First-principles data

trigonal CGePbSn in P3m1, #156 by rev-vdW-DF2 → cell volume (Z = 2) 184.6 Å³
nickeline (NiAs) in P63/mmc by SevenNet-0 (machine-learned potential) → unit-cell volume 57.77 Å³, number of atoms in the cell 4
Zr3SiO8 in C2/m by rigid-ion Morse (force field) → cell volume 279.0 Å³, number of formula units Z 2
half-Heusler BiLuNi in F-43m, #216 by DFT-r2SCAN → unit cell volume (12 atoms) 257.4 Å³